DFT results

Al$_{2}$InCo$_{4}$Mn [I4/mmm, #139] by r2SCAN (remark: the magnetic order is undecided) -> net magnetic moment 0.00 μB per formula unit
FeZn12 [Im-3] by optB88-vdW (remark: another spin order may be lower) -> magnetic moment 1.83 μB per formula unit
Pb$_{2}$Pd$_{3}$Sb [Cmc2$_{1}$, #36] by r2SCAN+rVV10 -> net magnetic moment 0.00 μB per formula unit
CoAcC$_{2}$ [Amm2, #38] by r2SCAN (remark: the magnetic order is undecided) -> magnetic moment 0.00 μB per formula unit
Mn$_{4}$KAsSe$_{3}$ [Cmcm, #63] by r2SCAN -> total magnetic moment 0.00 μB/formula unit
Tl$_{3}$Y$_{5}$ [P6$_{3}$/mcm, #193] by r2SCAN -> net moment 0.00 μB/formula unit
Bi$_{3}$LiO$_{3}$SICl [P2$_{1}$/m, #11] by r2SCAN+rVV10 -> net magnetic moment 0.00 μB per formula unit
TaCuO$_{3}$ [C2/m, #12] by PBE0 -> magnetic moment 0.00 μB per formula unit
TiS$_{2}$ [Pnnm, #58] by PBE -> total magnetic moment 0.00 μB per formula unit
W3B2C2 [P63/mmc] by r2SCAN -> magnetic moment 0.00 μB per formula unit
Bi$_{3}$SrBa$_{6}$RbTe$_{3}$ [R3, #146] by r2SCAN+rVV10 -> magnetic moment per formula unit 0.00 μB
AlBiF$_{6}$ [R$\bar{3}$, #148] by r2SCAN -> net moment 0.00 μB/formula unit
Sc$_{4}$Ag$_{3}$NaS$_{8}$ [R$\bar{3}$m, #166] by r2SCAN -> net magnetic moment 0.00 μB per formula unit
TiZrH$_{4}$ [P4/mmm, #123] by r2SCAN -> total spin moment 0.00 μB per formula unit
MnNiSb2 [P-3m1] by HSE06 (remark: not the ground state) -> total spin moment 5.07 μB per formula unit
Cs2CaZn2Te4 [Ibam] by r2SCAN -> net moment 0.00 μB per formula unit